Calculations on YCo2As2 [P4/nmm, no. 129] with r²SCAN yield a states at the Fermi level per eV per atom of its element (Y 4d) of 0.44, a states at the Fermi level per eV per atom of its element (Co 3d) of 0.64, a states at the Fermi level per eV per atom of its element (As 4s) of 0.024 and a states at the Fermi level per eV per atom of its element (As 4p) of 0.20.